## Pt2Rh3La in P6/mmm
DFT (r2SCAN) results
electrons per atom (filled shells, Pt 5d): 8.8
band centre from the Fermi level (filled shells, Pt 5d): -3.31 eV

## RbCoCr2O8 in P-1
r2SCAN+U results
volume: 14.5 Å³/atom

## VPbO2 in R-3m
WC results
net magnetic moment: 0.45 μB/atom

## Ag2CuGaF6 in C2/m
DFT-PBEsol results
remark: doubtful: two programs disagree under PBEsol
theoretical band gap: 1.15 eV

## Co9Hf2Sc in R-3m
DFT (r2SCAN) results
resistivity times mean free path along worst axis: 19.8 ×10⁻¹⁶ Ω m²
spin polarisation of current: 57 %

## CdNaSbTe3 in P21/m
r2SCAN+rVV10 results
volume: 32.4 Å³/atom

## RuPdSbTe3(010) in Pca21
DFT (r2SCAN) results
adsorption energy of OH by r2SCAN: 0.23 eV
adsorption energy of OOH by r2SCAN: 3.74 eV
adsorption energy of OH less that of OOH by r2SCAN: -3.51 eV

## BeCdO2 in Pna21
DFT (r2SCAN) results
mean phonon frequency (Cd): 128 cm-1
mean phonon frequency (Be): 630 cm-1
mean phonon frequency (O): 463 cm-1